DFT results

We ran r2SCAN on AlGdEuO4 (space group No. 107) and found that its energy above hull is 6 meV/atom, its cohesive energy is 6.44 eV/atom, its states at Fermi level is 0.08 per eV per atom, its unenhanced Sommerfeld coefficient is 1.26 mJ/(mol K²) and its density is 7.97 g/cm³.

When La4AuGaO (space group Cmcm) is calculated with r2SCAN, the energy above hull is 49 meV/atom, the cohesive energy is 4.85 eV/atom, the states at Fermi level is 0.26 per eV per atom, the unenhanced Sommerfeld coefficient is 4.34 mJ/(mol K²), the density is 7.26 g/cm³ and the formation energy with spin-orbit coupling is -1.315 eV/atom.

We ran r2SCAN on SnPd4Y3 (space group No. 6) and found that its energy above hull is 86 meV/atom, its cohesive energy is 4.87 eV/atom, its states at Fermi level is 0.52 per eV per atom, its unenhanced Sommerfeld coefficient is 9.92 mJ/(mol K²), its density is 7.97 g/cm³ and its formation energy with spin-orbit coupling is -0.863 eV/atom.

When ZnTi6Te2 (space group No. 189) is calculated with r2SCAN, the energy above hull is 33 meV/atom, the cohesive energy is 4.21 eV/atom, the states at Fermi level is 0.46 per eV per atom, the unenhanced Sommerfeld coefficient is 9.81 mJ/(mol K²), the density is 6.26 g/cm³ and the formation energy with spin-orbit coupling is -0.416 eV/atom.